First-principles data

formula, space group, theory, S_vib(50 K) [J/(mol K)], S_vib(100 K) [J/(mol K)], S_vib(200 K) [J/(mol K)], S_vib(298 K) [J/(mol K)], S_vib(600 K) [J/(mol K)], S_vib(1000 K) [J/(mol K)]
Na2MoBr6, R-3, r2SCAN+U+rVV10, 70.2, 165.6, 297.9, 383.4, 537.3, 651.6
WGd2O6, P212121, r²SCAN, 17.1, 55.8, 132.3, 195.3, 331.2, 441.0
Sc8N5, R-3m, r²SCAN, 5, 39, 140, 234, 434, 594
RuAg2SrF8, P2/m, r²SCAN, 48, 127, 262, 360, 554, 703
TaGaSr2O6, I4/m, r²SCAN, 15, 60, 151, 224, 377, 499
NiDySb, F-43m, r²SCAN, 10.8, 38.7, 81.9, 110.1, 161.1, 199.2
InLaCa2Te4, P2/m, r2SCAN+rVV10, 65.6, 161.6, 285.6, 362.4, 500.8, 602.4
La2MgPtO6, R-3, r²SCAN, 19, 64, 151, 223, 376, 498
AgAsO4, C2/c, r²SCAN, 13.2, 37.2, 83.4, 122.4, 208.8, 280.8
CrP4, C2/c, r²SCAN, 2.5, 16.0, 56.0, 93.0, 170.5, 232.0
Cr4FeCuSe8, F-43m, r²SCAN, 39, 141, 323, 449, 685, 861
AgCuGeSe3, Cc, r²SCAN, 43.8, 102.6, 187.8, 243.6, 345.6, 421.8